{"compound": "CuIrMg2", "space_group": "P4/mmm", "method": "r²SCAN", "mean Bader basin volume (Mg) [Å³]": 5.2, "mean Bader basin volume (Ir) [Å³]": 27.4, "mean Bader basin volume (Cu) [Å³]": 21.8}
{"compound": "PbInCuTe3Se", "space_group": "P1", "system": "at the lattice parameters of CuInSnTe3Se", "method": "HSE06", "remark": "doubtful", "calculated band gap [eV]": 0.39}
{"compound": "Ta4CN", "space_group": "C2/m", "method": "r²SCAN", "states at Fermi level with spin-orbit coupling [per eV per atom]": 0.39, "cohesive energy with spin-orbit coupling [eV/atom]": 7.91}
{"compound": "Ag5Al7", "space_group": "Pm", "method": "r²SCAN", "unscreened plasma energy of free electrons [eV]": 6.80, "least unscreened plasma energy over polarisations [eV]": 5.79, "lowest plasmon [eV]": 14.17, "plasmonic quality −ε1/ε2 at 633 nm": 0.96, "sunlight absorbed by an opaque piece [%]": 19, "daylight through a 10 nm film [%]": 16}
{"compound": "monoclinic Mo3Eu2O12", "method": "r²SCAN", "elastic constant (C11) [GPa]": 138, "elastic constant (C12) [GPa]": 53.4, "elastic constant (C13) [GPa]": 60.9, "elastic constant (C22) [GPa]": 85.3, "elastic constant (C23) [GPa]": 27.4, "elastic constant (C33) [GPa]": 114}
{"compound": "SnTi2", "space_group": "P6_3/mmc", "system": "sheared by +2.4% between the [1-100] and [0001] axes", "method": "HSE06", "energy relative to the unstrained cell [meV/atom]": 2.058, "shear stress [GPa]": 1.509}
{"compound": "a-Hf0.52Y0.48O1.76", "method": "r²SCAN+rVV10", "remark": "a learned potential made the glass", "density [g/cm³]": 7.499, "Young's modulus [GPa]": 132.699, "mean coordination of the cations": 6.445, "mean bond length [Å]": 2.207, "formation energy [eV/atom]": -3.806}
{"compound": "film of cubic SiGe(110) on tetragonal BaTiO3(110)", "method": "r²SCAN+rVV10 with HSE06 band edges", "valence offset (film less substrate) [eV]": 3.24, "conduction offset (film less substrate) [eV]": 0.96}
{"compound": "AlV2O4", "space_group": "I41/amd", "system": "(001) surface, ending in half a plane of V2O4 over Al", "method": "r²SCAN", "outer atoms move out from slab middle (O) [Å]": 0.20, "outer atoms move out from slab middle (V) [Å]": -0.55}
{"compound": "GaMgSc2N", "space_group": "P4/mmm", "method": "r²SCAN", "permittivity at 633 nm (ε1)": 9.1, "permittivity at 633 nm (ε2)": 15}
{"compound": "C20H12Cl4N2", "space_group": "P21/c", "method": "r²SCAN+rVV10 shifted to the HSE06 gap", "refractive index at long wavelengths": 1.93, "electronic permittivity": 3.73, "refractive index at 589 nm": 2.08, "birefringence at long wavelengths": 0.581, "birefringence at 589 nm": 0.825, "onset of direct absorption at 1 per μm [eV]": 3.01}
{"compound": "orthorhombic Co2Si(001)/fcc Au(100) junction, lattice match 4", "method": "r²SCAN+rVV10", "work of separation [J/m²]": 2.89, "shortest distance across [Å]": 2.40, "contact potential [eV]": -0.386}